DFT results

According to DFT (r2SCAN), Hf3Pd2Al3 [P-62m] has a unit cell volume of 146.0 Å³, a number of atoms in the cell of 8 and a volume per atom of 18.25 Å³.
According to PBE+D3(BJ), NbSeTe [P3m1] has a volume of the conventional unit cell (12 atoms) of 275.4 Å³ and a volume per atom of 22.95 Å³.
At the r²SCAN+U level, RaPaUO6 [P4/nmm] shows a unit cell volume of 327.4 Å³ and a number of atoms in the cell of 18.
At the SevenNet-l3i5 (machine-learned potential) level, Mg2BiS [R-3m] shows a volume of the unit cell (hexagonal axes, 12 atoms) of 273.1 Å³.
According to DFT (LDA), AlInGa6P2As6 [Cm] has a volume of the unit cell of 708.6 Å³ and a number of formula units Z of 2.
According to DFT (r2SCAN), Y3Ni4Ge4 [Immm] has a conventional cell volume of 366.5 Å³, a number of formula units Z of 2 and a volume per atom of 16.66 Å³.
At the PBEsol+D3 level, Na5ClBr4 [I4/mmm] shows a unit cell volume of 494.0 Å³, a number of formula units Z of 2 and a volume per atom of 24.70 Å³.
At the DFT-PBEsol level, Hg2SiGeS2 [Pc] shows a cell volume of 257.9 Å³ and a number of atoms in the cell of 12.
According to DFT (r2SCAN), Ag6ZnAl3 [P21/m] has a cell volume V of 326.0 Å³, a number of atoms in the cell of 20 and a volume per atom of 16.30 Å³.
At the r²SCAN+rVV10 level, Cs2CuMnSe4 [Fddd] shows a volume of the conventional unit cell of 1978 Å³, a number of formula units Z of 8 and a volume per atom of 30.91 Å³.
At the PET-OMAD-S (machine-learned potential) level, Al3GaN4 [Pm-3m] shows a unit cell volume of 68.67 Å³ and a number of atoms in the cell of 8.
According to hybrid DFT (HSE06), Zr2VB4 [Immm] has a unit cell volume of 152.6 Å³ and a number of formula units Z of 2.
At the SCAN level, KNa2Bi [Fm-3m] shows a unit cell volume (16 atoms) of 483.7 Å³.
According to SevenNet-l3i5 (machine-learned potential), CuHg2GaS4 [Fmm2] has a cell volume of 731.0 Å³ and a number of formula units Z of 4.
According to hybrid DFT (HSE06), Cu2B2S2TeSe [C2] has a unit cell volume of 265.3 Å³, a number of formula units Z of 2 and a volume per atom of 16.58 Å³.
According to r²SCAN+rVV10, InAlP2 [I-42d] has a unit cell volume of 364.0 Å³, a number of atoms in the cell of 16 and a volume per atom of 22.75 Å³.